Compound & Space group & Theory & Remark & Result \\
\hline
monoclinic CaMg$_{3}$Pt & P2$_{1}$/m & r2SCAN & - & calcium electric field gradient (V$_{zz}$) 2.72 ×10²¹ V/m²; η$_{Q}$(Ca) 0.69; magnitude of the Ca quadrupole coupling constant 2.68 MHz; highest-frequency Ca NQR line 0.545 MHz \\
monoclinic CdCu$_{2}$SSe$_{3}$Sn & Cm & HSE06 + spin-orbit coupling & - & conduction-band effective mass 0.11 m_e \\
R-3m BaTiF6(11-20) on P-4m2 AlGaAs2(100) [zincblende (110)] & - & r2SCAN+rVV10 & - & work of separation (WoS) 0.25 J/m²; shortest interfacial contact distance 1.83 angstrom; interface dipole Δ -0.69 eV \\
film of NbY on a-Al$_{2}$O$_{3}$ & - & r2SCAN with HSE06 band edges & a learned potential made the glass; doubtful & E$_{F}$ − E$_{v}$ at the interface 5.025 eV \\